DFT results

formula	symmetry	method	remark	result
TaV₄	#12	PET-OMAD-S (machine-learned potential)	-	volume of the conventional unit cell (10 atoms) 139.4 Å³
PtSbTe	#31	BLYP	-	volume of the conventional unit cell 164.8 Å³; number of atoms in the cell 6
TaPO	#14	MACE-MPA-0 (machine-learned potential)	doubtful: it relaxed to a cell whose proportions differ from the given one's by over 8%	unit cell volume (12 atoms) 172.7 Å³
ordered PtSe₁.₅Te₀.₅	#164	r2SCAN+D3(BJ)	-	unit cell volume 258.9 Å³; number of atoms in the cell 12; volume per atom 21.58 Å³
sodium tellurite (Na₂TeO₃)	#28	PBEsol	-	unit cell volume (12 atoms) 189.4 Å³
Tl₈Pb	#139	r2SCAN	-	unit-cell volume 545.0 Å³; number of formula units Z 2; volume per atom 30.28 Å³
Sc4InSeS2	P2/m	HISS	-	unit-cell volume 159.1 Å³; number of formula units Z 1
BaGa2B2O7	Cmcm	HSE06	-	unit cell volume (Z = 4) 599.0 Å³
SrRhGeSi₂	#107	LDA+SOC	-	conventional cell volume (Z = 2) 181.0 Å³
K2TiSi3O9	P63/m	r2SCAN	-	cell volume V 395.7 Å³; number of formula units Z 2
NbV₂Sn	#40	PBEsol	-	volume of the unit cell 255.4 Å³; number of atoms in the cell 16; volume per atom 15.96 Å³
ordered In₀.₆Ga₀.₄P₀.₆Sb₀.₂As₀.₂	#6	PBE	-	cell volume 532.8 Å³; number of atoms in the cell 20; volume per atom 26.64 Å³
Rh₃SbTe₅	#19	r2SCAN+rVV10	-	volume of the conventional unit cell (36 atoms) 806.4 Å³
NbSb₃O₈	#2	PBEsol	-	volume of the conventional unit cell (12 atoms) 160.8 Å³
AsO2	C2/c	PBEsol	-	unit cell volume (Z = 8) 252.1 Å³
zinc telluride (ZnTe)	#186	Stillinger-Weber (force field)	-	volume of the unit cell (Z = 4) 227.1 Å³; volume per atom 28.39 Å³